Calculated properties

Within r2SCAN with spin–orbit coupling, n-type carriers in monoclinic RbLuS2O8 (P2/c) is found to have a Seebeck coefficient at room temperature and a carrier concentration of 1e+18 cm⁻³ of -405 uV/K, a Seebeck coefficient at room temperature and a carrier concentration of 1e+19 cm⁻³ of -214 uV/K and a Seebeck coefficient at room temperature and a carrier concentration of 1e+20 cm⁻³ of -61 uV/K.

Within r2SCAN+rVV10, monoclinic niobium vanadium sulfide (NbV2S6) (C2/m) (remark: metallic, and in good metals electrons carry most of the heat) is found to have a Pugh's ratio B/G of 1.58, a vl of 4.16 km/s, a transverse acoustic velocity of 2.44 km/s, a mean acoustic wave velocity of 2.70 km/s, a Debye temperature of 301 K and a κph,min of 0.71 W/m·K.

CaCuMg14O16 (Pmmm) was studied in DFT (r2SCAN), where its vib. free energy (50 K) equals 71 meV/atom, its vib. free energy (100 K) equals 70 meV/atom, its vib. free energy (200 K) equals 65 meV/atom, its vib. free energy (298 K) equals 53 meV/atom, its vib. free energy (600 K) equals -19 meV/atom and its vib. free energy (1000 K) equals -169 meV/atom.

Within r2SCAN with HSE06's shift, amorphous B55H23N16C6 at 2.103 g/cm³ (remark: a learned potential made the glass; this method failed a lab check: refractive index) is found to have a refractive index at 633 nm of 2.683.

Within r2SCAN+rVV10, monolayer GaSe on TaC(100) is found to have an unrelaxed work of adhesion of 0.644 J m-2, a height of the monolayer above the substrate surface of 2.921 Å, a contact work function of 3.669 eV and a change in vacuum level upon adsorption of the 2D material of 0.079 eV.

Within WC, B substituting for C (site 2 of 2) in Si7C (Cm) (1 in 4) is found to have an electronic density of states near the Fermi level (within about 0.4 eV) of 0.105 states/eV per atom.

Co4NiGa5 (P4/mmm) was studied in DFT (r2SCAN), where its density of electronic states at εF equals 0.34 per eV per atom.

trigonal titanium niobium aluminum carbide (Ti3NbAl2C2) (P3m1) was studied in DFT (r2SCAN), where its bulk modulus B equals 157 GPa.